{"compound": "Mg2SiTe4", "space_group": "I-42m", "system": "neutral Si-on-Te antisite, 56-atom cell, from the pure elements", "method": "PBEsol", "formation energy E_f [eV]": 2.46}
{"compound": "GaGeSb", "space_group": "P-3m1", "method": "r²SCAN+rVV10", "atomic volume [A^3/atom]": 26.6}
{"compound": "antarcticite (CaCl2·6H2O)", "system": "(10-10) facet, H termination above ClH2, from the bulk band edges", "method": "HSE06", "surface ionization potential [eV]": 7.65}
{"compound": "non-crystalline In2O3-SnO2-ZnO-GeO2 (34.2 mol% In2O3, 16.1 mol% ZnO and 10.7 mol% GeO2, balance SnO2)", "method": "r²SCAN+rVV10", "remark": "a learned potential made the glass; this method failed its lab check; its conductivities tend to be low", "vibrational thermal conductivity at 600 K in the Allen–Feldman model [W/m·K]": 0.865}
{"compound": "BaNiSi", "space_group": "P4/nmm", "method": "r²SCAN+rVV10", "lightness in the CIE L*a*b* color space": 71, "CIELAB a*": -1, "CIELAB b* (+ yellow, − blue)": 8, "CIELAB chroma": 8}
{"compound": "F4KNaO2W", "space_group": "P4/nmm", "method": "r2SCAN", "F 2p orbital occupancy per atom": 5.6, "occupied F 2p band center relative to the valence band maximum [eV]": -4.40}
{"compound": "bismuth diselenide (BiSe2)", "space_group": "C2/m", "system": "at 300 K", "method": "r²SCAN+rVV10", "lattice thermal conductivity along the a axis [W/m·K]": 1.1, "lattice thermal conductivity along the b axis [W/m·K]": 2.0, "lattice thermal conductivity along the c axis [W/m·K]": 0.80}
{"compound": "La4Ti3O12(0001) with an Au(111) overlayer", "method": "r²SCAN+rVV10 with HSE06 band edges", "remark": "this method failed a lab check: a barrier's change between two metals on one substrate", "n-type SBH [eV]": 2.20, "p-type SBH [eV]": 2.30}
{"compound": "Li2PbPd2Sc2Sn", "space_group": "P-4m2", "method": "HSE06", "computed Eg [eV]": 0.52}
{"compound": "Sn2W", "space_group": "I4/mcm", "method": "HSEsol+SOC", "computed Eg [eV]": 0.00}
{"compound": "Al2Ni9V", "space_group": "P4/mmm", "method": "r2SCAN", "EFG tensor eigenvalue Vzz for V [×10²¹ V/m²]": 0.83, "quadrupole asymmetry parameter for vanadium": 0.00, "V quadrupolar coupling magnitude [MHz]": 1.05, "highest ν_NQR(V) [MHz]": 0.224, "EFG tensor eigenvalue Vzz for Al [×10²¹ V/m²]": 0.04}
{"compound": "Sr2AgCuO4", "space_group": "P4/mmm", "method": "r2SCAN", "average phonon frequency [1/cm]": 245, "Debye temperature ΘD based on the mean phonon frequency ⟨ω⟩ [K]": 471, "maximum phonon gap [1/cm]": 0, "zero-point vibrational energy [meV/atom]": 45.6, "gravimetric heat capacity at constant volume (298 K) [J/(g K)]": 0.424}
{"compound": "Mg4GaSn4", "space_group": "I4/mmm", "method": "r2SCAN", "Sn 5p orbital occupancy per atom": 3.0, "occupied Sn 5p band center relative to the Fermi level [eV]": -3.00}
{"compound": "Gd3AlCrS7", "space_group": "P1", "method": "r2SCAN", "remark": "without LO-TO splitting", "top zone-centre optical mode [1/cm]": 480}
{"compound": "Ge4IrLa2Rh3", "space_group": "P-4m2", "system": "193Ir Mössbauer resonance", "method": "r2SCAN", "isomeric shift of iridium referred to Ir metal [mm/s]": -0.45}
{"compound": "AsLa5Ni2", "space_group": "I4/mcm", "method": "r2SCAN", "remark": "metallic, and in good metals electrons carry most of the heat", "Pugh's ratio B/G": 4.94, "longitudinal sound velocity [km/s]": 3.05, "shear wave velocity [km/s]": 1.22, "vm [km/s]": 1.38, "ΘD [K]": 138, "κL,min [W/m·K]": 0.34}
{"compound": "Hg5Se3Te2", "space_group": "Imm2", "system": "at 2 GPa", "method": "BEEF-vdW", "atomic volume [A^3/atom]": 32.6}
{"compound": "wurtzite boron phosphide", "method": "r²SCAN+rVV10", "D_calc [g/cc]": 2.98, "ΔE vs. competing phases [meV/atom]": 14, "cohesive energy (E_coh) [eV atom⁻¹]": 5.41, "experiment": "BP (F-43m): cohesive energy 984 kJ/mol, or 5.1 eV per atom (heats of formation); BP (cubic, F-43m): density 2.97 g/cm³ (theoretical density)"}
{"compound": "Co2Ga5Zr", "space_group": "I4/mmm", "method": "r2SCAN", "EFG tensor eigenvalue Vzz for Zr [×10²¹ V/m²]": 1.55, "quadrupole asymmetry parameter for zirconium": 0.00, "Zr quadrupolar coupling magnitude [MHz]": 6.59, "highest ν_NQR(Zr) [MHz]": 1.98, "EFG tensor eigenvalue Vzz for Co [×10²¹ V/m²]": -1.77, "quadrupole asymmetry parameter for cobalt": 0.00}
{"compound": "AuRbTe", "space_group": "Pmma", "system": "conduction electrons", "method": "r²SCAN with spin–orbit coupling", "remark": "The undoped crystal's own electrons and holes change the coefficient by 10 μV/K or more up to 10¹⁸ per cm³ at 900 K, and the second set's often at heavier doping and lower temperature too. Those values hang on the gap, and on giving electrons and holes the same relaxation time. r2SCAN usually makes a gap too narrow. HSE06 gives these bands a gap of 1.40 eV", "maximum power factor divided by relaxation time at 300 K [×10¹⁰ W/(m K² s)]": 4.2, "maximum power factor divided by relaxation time at 600 K [×10¹⁰ W/(m K² s)]": 11, "maximum power factor divided by relaxation time at 900 K [×10¹⁰ W/(m K² s)]": 19}
{"compound": "non-crystalline Si0.3636N0.1818O0.4545", "system": "hydrogen at the oxygen position, mean over sites", "method": "HSE06", "remark": "this method missed its lab check in oxides; a learned potential made the glass; HSE06 spreads holes too much in silica; only 2 of 6 sites gave a value", "ε_vert(-1→0) − E_VBM [eV]": 1.22, "vertical trap depth below the conduction band edge for q = -1 → 0 [eV]": 3.98}
{"compound": "Ba6SnTe3I2", "space_group": "C2/m", "method": "r²SCAN+rVV10", "computed Eg (direct) [eV]": 0.36, "computed Eg^SOC [eV]": 0.27}
{"compound": "Cl3N2PSr6", "space_group": "C2/m", "method": "r²SCAN+rVV10 shifted to the HSE06 gap", "refractive index in the long-wavelength limit": 2.14, "high-frequency dielectric constant": 4.56, "real refractive index (589 nm)": 2.29, "Δn(λ → ∞)": 0.021, "Δn(589 nm)": 0.048, "direct absorption edge (α = 1 μm⁻¹) [eV]": 2.70}
{"compound": "C11H8ClN5O7", "space_group": "P-1", "method": "r²SCAN+rVV10", "energy offset between the first and second valence bands [eV]": 0.11}